Simulation summary

Compound; Symmetry; System; Method; Remark; Result
hexagonal tungsten bronze-type AlF3; -; Va_F defect, site 8g at 0.22 0.73 0.25, in the growth that favours it most; r²SCAN with HSE06 band edges; -; "formation energy at the VBM for charge state +1 -5.13 eV; formation energy at the VBM for charge state 0 2.10 eV; formation energy at the VBM for charge state -1 9.99 eV"
Sc3FeZn2; No. 123; -; r2SCAN; -; "Curie temperature (Tc) 657 K; mean-field critical temperature 1200 K; Curie–Weiss temperature 1200 K"
HoNiAl2; No. 63; -; r2SCAN; -; "stiffness matrix element C11 189 GPa; stiffness matrix element C12 64.3 GPa; stiffness matrix element C13 88.6 GPa; stiffness matrix element C22 147 GPa; stiffness matrix element C23 52.3 GPa; stiffness matrix element C33 174 GPa"
LiTlSnS2; C2/m; -; r²SCAN+rVV10; -; average electron effective mass 0.44 m₀
In4NSbAs2; Pmm2; -; SevenNet-l3i5 (machine-learned potential); -; enthalpy of formation 0.0 eV atom⁻¹
InAl2GaSb3As; No. 6; +2% biaxial strain in the (001) plane; HSE03; doubtful: the gap is so narrow that the bands may be crossed or inverted; calculated band gap 0.1 eV
Ba2CoGe2O7; No. 113; -; r²SCAN+U; -; effective hole mass parallel to the ab plane 17 m₀
Sn3SiS8; No. 81; -; HSE06; -; calculated band gap 3.2 eV